Simulation summary

Crystal & Space group & System & Method & Remark & Result \\
\hline
monoclinic HfO$_{2}$ & - & Ca at the Hf position next to Sc at the Hf position & HSE06 & - & E$_{b}$ ($\mathrm{Ca_{Hf}}$′′ + $\mathrm{Sc_{Hf}}$′ ⇌ ($\mathrm{Ca_{Hf}}$–$\mathrm{Sc_{Hf}}$)′′′, > 0 is attractive) -0.34 eV \\
monoclinic ZrO$_{2}$ & P2$_{1}$/c & C at the O position next to Mg at the Zr position & HSE06 & C_O(+6) may not be converged & E$_{b}$ ($\mathrm{C_{O}}^{••••••}$ + $\mathrm{Mg_{Zr}}$′′ ⇌ ($\mathrm{C_{O}}$–$\mathrm{Mg_{Zr}}$)$^{••••}$, > 0 is attractive) 3.50 eV \\